Computed values

HSE06+D3(BJ) run on Zr₂PSe₂ [C2/m] finished: cell volume (10 atoms) = 208.5 Å³
r²SCAN+rVV10 run on PtIn₂Se₅ [P3̄m1] finished: cell volume = 1681 Å³, number of formula units Z = 9
DFT (r2SCAN) run on Ba₃Sr₄Pd [I4/m] finished: cell volume = 1669 Å³, number of atoms in the cell = 32
DFT (r2SCAN) run on AcAg35 [P-6m2] finished: cell volume = 649.1 Å³, number of formula units Z = 1
DFT (r2SCAN) run on Ca₂Pd₄Al₃ [Cmce] finished: cell volume = 648.4 Å³, number of atoms in the cell = 36
r²SCAN+rVV10 run on Li2TeI6 [R-3] finished: cell volume (hexagonal axes) = 938.5 Å³, number of atoms in the cell = 27
hybrid DFT (HSE06) run on fluorite-type CoSi₂ finished: cell volume (12 atoms) = 148.6 Å³
vdW-DF3-opt2 run on Sc2CCl2 [R-3m] finished: cell volume (hexagonal axes, Z = 3) = 266.2 Å³
DFT (r2SCAN) run on Ti₃BeGe₄Sb₂ [Cmcm] finished: cell volume (40 atoms) = 695.6 Å³, volume per atom = 17.39 Å³
rVV10 run on InBiS3 [Cmc21] finished: cell volume = 518.8 Å³, number of atoms in the cell = 20, volume per atom = 25.94 Å³
r²SCAN+rVV10 run on AgSbF6 [R-3] finished: cell volume (hexagonal axes, Z = 3) = 307.7 Å³
DFT (r2SCAN) run on Y3Mg3IrCuAl [P-6] finished: cell volume = 198.3 Å³, number of atoms in the cell = 9
PET-OMat-S (machine-learned potential) run on GaIn2BBi4 [P3m1] finished: cell volume (8 atoms) = 269.5 Å³, volume per atom = 33.68 Å³
DFT (r2SCAN) run on Lu₃InO [Pm3̄m] finished: cell volume = 99.70 Å³, number of formula units Z = 1
r²SCAN+U+rVV10 run on ZnFe2(SO4)4·14H2O [P-1] finished: cell volume = 582.4 Å³, number of atoms in the cell = 65, volume per atom = 8.960 Å³
PET-OMat-S (machine-learned potential) run on TiAl2 [Cmmm] finished: cell volume = 191.2 Å³, number of atoms in the cell = 12